Computed values

| Formula | Symmetry | Theory | Remark | Result |
|---|---|---|---|---|
| BiRaKTeO6 | P4/nmm | r2SCAN | - | CBM effective mass 0.34 m₀ |
| Mg6Pd2Cu | P-3m1 | r2SCAN | - | volume-normalised absorption cross-section of a small spherical particle in water over 400–700 nm 21 μm²/μm³; volume-normalised absorption cross-section of a small spherical particle in water over 700–1350 nm 3.8 μm²/μm³ |
| Hf3S | R-3c | HSE06 | without LO-TO splitting | ω_max(Γ) 431 cm^-1 |
| CaAgKSeS | P-1 | PBEsol | - | min. optical phonon freq. at Γ (imag. as negative) 39.17 cm^-1; mean clamped-ion dielectric constant 4.437; static refractive index n(0) averaged over directions 2.106 |
| Ga2PbSb2O7 | R32 | r²SCAN shifted to the HSE06 gap | - | n(0) 1.97; clamped-ion dielectric permittivity ε(∞) 3.89; 589 nm refractive index 2.03; double refraction at long wavelengths 0.067; Δn(589 nm) 0.077; Abbe number (ν_d) 22 |
| C4H10N2O2 | Pnma | r²SCAN+rVV10 | - | hull distance 68 meV atom⁻¹; cohesive energy of the solid 4.32 eV per atom; crystal density 1.19 g/cc |
| Mg6Y2La | P6/mmm | r2SCAN | - | EFG tensor eigenvalue V_zz for La 20.4 ×10²¹ V/m²; lanthanum electric field gradient (EFG) asymmetry parameter 0.00; absolute value of eQV_zz/h at the lanthanum nucleus 101 MHz; highest nuclear quadrupole resonance frequency of lanthanum 21.7 MHz; EFG tensor eigenvalue V_zz for Y -1.79 ×10²¹ V/m²; yttrium electric field gradient (EFG) asymmetry parameter 0.00 |
| ZnPt6Mn | P4/mmm | r2SCAN | - | interband ε_2 at 3 eV 14; interband ε_2 at 5 eV 4.9 |